Simulation summary

Q: What does r2SCAN+SOC give for KSb3O4Cl2 (Amm2)?
A: The VB spin splitting is 11 meV, the spin-orbit-induced spin splitting in the conduction band is 26 meV and the spin-splitting strength α in the conduction band is 0.53 eV Å.

Task: estimate the r2SCAN+SOC result for In5S4 (Pa-3, #205).
Answer: VB spin splitting 0.00 meV, linear-in-k valence-band spin-splitting parameter 0.00 eV Å, spin-orbit-induced spin splitting in the conduction band 0.00 meV and spin-splitting strength α in the conduction band 0.00 eV Å

Q: What does r2SCAN+SOC give for KCa2(HPO4)(H2PO4)3·2H2O (P1, #1)?
A: The VB spin splitting is 3 meV and the spin-orbit-induced spin splitting in the conduction band is 0.00 meV.

Q: What does r2SCAN+SOC give for Ca2SnO4 (Pccn, #56)?
A: The VB spin splitting is 0.00 meV, the linear-in-k valence-band spin-splitting parameter is 0.00 eV Å, the spin-orbit-induced spin splitting in the conduction band is 0.00 meV and the spin-splitting strength α in the conduction band is 0.00 eV Å.

Q: What does r2SCAN+SOC give for SrHfO3 (Imma, #74)?
A: The VB spin splitting is 0.00 meV, the linear-in-k valence-band spin-splitting parameter is 0.00 eV Å, the spin-orbit-induced spin splitting in the conduction band is 0.00 meV and the spin-splitting strength α in the conduction band is 0.00 eV Å.

Task: estimate the r2SCAN+SOC result for BaLaCuS3 (Pnma, #62).
Answer: VB spin splitting 0.00 meV, linear-in-k valence-band spin-splitting parameter 0.00 eV Å, spin-orbit-induced spin splitting in the conduction band 0.00 meV and spin-splitting strength α in the conduction band 0.00 eV Å

Task: estimate the r2SCAN+SOC result for ilmenite CdTiO3 (R-3, #148).
Answer: VB spin splitting 0.00 meV, linear-in-k valence-band spin-splitting parameter 0.00 eV Å, spin-orbit-induced spin splitting in the conduction band 0.00 meV and spin-splitting strength α in the conduction band 0.00 eV Å

Q: What does r2SCAN+SOC give for RhSbO4 (Pnc2, #30)?
A: The VB spin splitting is 9 meV, the spin-orbit-induced spin splitting in the conduction band is 19 meV and the spin-splitting strength α in the conduction band is 0.38 eV Å.

Task: estimate the r2SCAN+SOC result for Tl2AgAl3F12 (R-3m, #166).
Answer: VB spin splitting 0.00 meV, linear-in-k valence-band spin-splitting parameter 0.00 eV Å, spin-orbit-induced spin splitting in the conduction band 0.00 meV and spin-splitting strength α in the conduction band 0.00 eV Å

Task: estimate the r2SCAN+SOC result for huntite (CaMg3(CO3)4).
Answer: VB spin splitting 0.00 meV and spin-orbit-induced spin splitting in the conduction band 0.00 meV

Task: estimate the r2SCAN+SOC result for C9H9F3N2O3S (P2_1, #4).
Answer: VB spin splitting 1 meV and spin-orbit-induced spin splitting in the conduction band 0.00 meV

Task: estimate the r2SCAN+SOC result for Rb2NaPaSe4 (P2/m).
Answer: VB spin splitting 0.00 meV, linear-in-k valence-band spin-splitting parameter 0.00 eV Å, spin-orbit-induced spin splitting in the conduction band 0.00 meV and spin-splitting strength α in the conduction band 0.00 eV Å

Q: What does r2SCAN+SOC give for SrAl2Te4 (Cccm, #66)?
A: The VB spin splitting is 0.00 meV, the linear-in-k valence-band spin-splitting parameter is 0.00 eV Å, the spin-orbit-induced spin splitting in the conduction band is 0.00 meV and the spin-splitting strength α in the conduction band is 0.00 eV Å.

Task: estimate the r2SCAN+SOC result for Y3O2F5 (Pnma).
Answer: VB spin splitting 0.00 meV, linear-in-k valence-band spin-splitting parameter 0.00 eV Å, spin-orbit-induced spin splitting in the conduction band 0.00 meV and spin-splitting strength α in the conduction band 0.00 eV Å

Task: estimate the r2SCAN+SOC result for KZnP (P63/mmc).
Answer: VB spin splitting 0.00 meV, linear-in-k valence-band spin-splitting parameter 0.00 eV Å, spin-orbit-induced spin splitting in the conduction band 0.00 meV and spin-splitting strength α in the conduction band 0.00 eV Å

Task: estimate the r2SCAN+SOC result for C12H28N4O2P2 (P-1, #2).
Answer: VB spin splitting 0.00 meV, linear-in-k valence-band spin-splitting parameter 0.00 eV Å, spin-orbit-induced spin splitting in the conduction band 0.00 meV and spin-splitting strength α in the conduction band 0.00 eV Å

Q: What does r2SCAN+SOC give for Cs2KLaF6 (P21/c)?
A: The VB spin splitting is 0.00 meV, the linear-in-k valence-band spin-splitting parameter is 0.00 eV Å, the spin-orbit-induced spin splitting in the conduction band is 0.00 meV and the spin-splitting strength α in the conduction band is 0.00 eV Å.

Task: estimate the r2SCAN+SOC result for SrZnO2 (P3121).
Answer: VB spin splitting 25 meV, linear-in-k valence-band spin-splitting parameter 0.22 eV Å and spin-orbit-induced spin splitting in the conduction band 0.00 meV

Q: What does r2SCAN+SOC give for RbYBe2Cl8 (R-3)?
A: The VB spin splitting is 0.00 meV, the linear-in-k valence-band spin-splitting parameter is 0.00 eV Å, the spin-orbit-induced spin splitting in the conduction band is 0.00 meV and the spin-splitting strength α in the conduction band is 0.00 eV Å.

Task: estimate the r2SCAN+SOC result for CeSiO4 (I41/amd).
Answer: VB spin splitting 0.00 meV, linear-in-k valence-band spin-splitting parameter 0.00 eV Å, spin-orbit-induced spin splitting in the conduction band 0.00 meV and spin-splitting strength α in the conduction band 0.00 eV Å

Task: estimate the r2SCAN+SOC result for Sr3LaV3O12 (Cm, #8).
Answer: VB spin splitting 0.00 meV and spin-orbit-induced spin splitting in the conduction band 0.00 meV

Task: estimate the r2SCAN+SOC result for PbMgF4 (Cmc2_1, #36).
Answer: VB spin splitting 1 meV and spin-orbit-induced spin splitting in the conduction band 0.00 meV

Task: estimate the r2SCAN+SOC result for LiBa2Si3 (Fddd, #70).
Answer: VB spin splitting 0.00 meV, linear-in-k valence-band spin-splitting parameter 0.00 eV Å, spin-orbit-induced spin splitting in the conduction band 0.00 meV and spin-splitting strength α in the conduction band 0.00 eV Å

Q: What does r2SCAN+SOC give for Cs5SbO (Immm, #71)?
A: The VB spin splitting is 0.00 meV, the linear-in-k valence-band spin-splitting parameter is 0.00 eV Å, the spin-orbit-induced spin splitting in the conduction band is 0.00 meV and the spin-splitting strength α in the conduction band is 0.00 eV Å.